DFT results

## SSc2Si in R-3m, No. 166
HSE06 + spin-orbit coupling results
intrinsic electrical conductivity in the a direction divided by the relaxation time at 300 K: 240 ×10¹⁸ per Ω m s
intrinsic electrical conductivity in the a direction divided by the relaxation time at 600 K: 250 ×10¹⁸ per Ω m s
intrinsic electrical conductivity in the a direction divided by the relaxation time at 900 K: 250 ×10¹⁸ per Ω m s
intrinsic c-axis conductivity normalised by the relaxation time τ at 300 K: 150 ×10¹⁸ per Ω m s
intrinsic c-axis conductivity normalised by the relaxation time τ at 600 K: 150 ×10¹⁸ per Ω m s
intrinsic c-axis conductivity normalised by the relaxation time τ at 900 K: 150 ×10¹⁸ per Ω m s

## Lu3BC3 in Cmcm
r2SCAN + spin-orbit coupling results
remark: The undoped crystal's own electrons and holes change the coefficient by 10 μV/K or more up to 10²¹ per cm³ at 300 K, up to 10²¹ at 600 K and up to 10²¹ at 900 K, and the second set's often at heavier doping and lower temperature too. Those values, of which some even have their sign reversed, hang on the overlap, and on giving electrons and holes the same relaxation time. r2SCAN can close a real gap
electrical conductivity per relaxation time σ/τ of the undoped material at 300 K: 87 ×10¹⁸ per Ω m s
electrical conductivity per relaxation time σ/τ of the undoped material at 600 K: 88 ×10¹⁸ per Ω m s
electrical conductivity per relaxation time σ/τ of the undoped material at 900 K: 90 ×10¹⁸ per Ω m s

## PdSe6Ta2 in C2/m, No. 12
r2SCAN + spin-orbit coupling results
remark: The undoped crystal's own electrons and holes change the coefficient by 10 μV/K or more up to 10²⁰ per cm³ at 300 K, up to 10²⁰ at 600 K and up to 10²¹ at 900 K, and the second set's often at heavier doping and lower temperature too. Those values, of which some even have their sign reversed, hang on the overlap, and on giving electrons and holes the same relaxation time. r2SCAN can close a real gap
undoped conductivity-to-relaxation-time ratio in the third most conductive principal direction at 300 K: 1.5 ×10¹⁸ per Ω m s
undoped conductivity-to-relaxation-time ratio in the third most conductive principal direction at 600 K: 1.6 ×10¹⁸ per Ω m s
undoped conductivity-to-relaxation-time ratio in the third most conductive principal direction at 900 K: 1.8 ×10¹⁸ per Ω m s

## Ge2Li7 in Cmmm, No. 65
HSE06 + spin-orbit coupling results
intrinsic c-axis conductivity normalised by the relaxation time τ at 300 K: 290 ×10¹⁸ per Ω m s
intrinsic c-axis conductivity normalised by the relaxation time τ at 600 K: 290 ×10¹⁸ per Ω m s
intrinsic c-axis conductivity normalised by the relaxation time τ at 900 K: 290 ×10¹⁸ per Ω m s

## iridium triarsenide in Im-3, No. 204
r2SCAN + spin-orbit coupling results
remark: The undoped crystal's own electrons and holes change the coefficient by 10 μV/K or more up to 10¹⁸ per cm³ at 600 K and up to 10¹⁸ at 900 K, and the second set's often at heavier doping and lower temperature too. Those values hang on the gap, and on giving electrons and holes the same relaxation time. r2SCAN usually makes a gap too narrow. HSE06 gives these bands a gap of 0.78 eV
electrical conductivity per relaxation time σ/τ of the undoped material at 300 K: 0.00064 ×10¹⁸ per Ω m s
electrical conductivity per relaxation time σ/τ of the undoped material at 600 K: 0.11 ×10¹⁸ per Ω m s
electrical conductivity per relaxation time σ/τ of the undoped material at 900 K: 0.69 ×10¹⁸ per Ω m s

## C3La2Ni5 in P4/mbm, No. 127
r2SCAN + spin-orbit coupling results
remark: The undoped crystal's own electrons and holes change the coefficient by 10 μV/K or more up to 10²¹ per cm³ at 300 K, up to 10²¹ at 600 K and up to 10²¹ at 900 K, and the second set's often at heavier doping and lower temperature too. Those values hang on the overlap, and on giving electrons and holes the same relaxation time. r2SCAN can close a real gap
electrical conductivity per relaxation time σ/τ of the undoped material at 300 K: 22 ×10¹⁸ per Ω m s
electrical conductivity per relaxation time σ/τ of the undoped material at 600 K: 33 ×10¹⁸ per Ω m s
electrical conductivity per relaxation time σ/τ of the undoped material at 900 K: 46 ×10¹⁸ per Ω m s

## PRhZr in Pnma, No. 62
HSE06 + spin-orbit coupling results
intrinsic c-axis conductivity normalised by the relaxation time τ at 300 K: 16 ×10¹⁸ per Ω m s
intrinsic c-axis conductivity normalised by the relaxation time τ at 600 K: 23 ×10¹⁸ per Ω m s
intrinsic c-axis conductivity normalised by the relaxation time τ at 900 K: 31 ×10¹⁸ per Ω m s

## bismuth telluride in R3m, No. 160
HSE06 + spin-orbit coupling results
electrical conductivity per relaxation time σ/τ of the undoped material at 300 K: 0.028 ×10¹⁸ per Ω m s
electrical conductivity per relaxation time σ/τ of the undoped material at 600 K: 0.77 ×10¹⁸ per Ω m s
electrical conductivity per relaxation time σ/τ of the undoped material at 900 K: 2.8 ×10¹⁸ per Ω m s

## platinum disulfide in R-3m, No. 166
HSE06 + spin-orbit coupling results
electrical conductivity per relaxation time σ/τ of the undoped material at 900 K: 0.00058 ×10¹⁸ per Ω m s

## H2Na3NpO6 in Fdd2, No. 43
r2SCAN + spin-orbit coupling results
remark: The undoped crystal's own electrons and holes change the coefficient by 10 μV/K or more up to 10¹⁸ per cm³ at 900 K, and the second set's often at heavier doping and lower temperature too. Those values hang on the gap, and on giving electrons and holes the same relaxation time. r2SCAN usually makes a gap too narrow. HSE06 gives these bands a gap of 3.14 eV; The holes are so heavy that they may hop rather than move in bands, which the calculation assumes
electrical conductivity per relaxation time σ/τ of the undoped material at 900 K: 0.00093 ×10¹⁸ per Ω m s

## CuInS4Sn in Imma, No. 74
HSE06 + spin-orbit coupling results
intrinsic electrical conductivity in the a direction divided by the relaxation time at 900 K: 0.0047 ×10¹⁸ per Ω m s
σ_b/τ (undoped, 900 K): 0.0051 ×10¹⁸ per Ω m s
intrinsic c-axis conductivity normalised by the relaxation time τ at 900 K: 0.0053 ×10¹⁸ per Ω m s

## AsBeLi in P4/nmm, No. 129
HSE06 + spin-orbit coupling results
electrical conductivity per relaxation time σ/τ of the undoped material at 900 K: 0.00080 ×10¹⁸ per Ω m s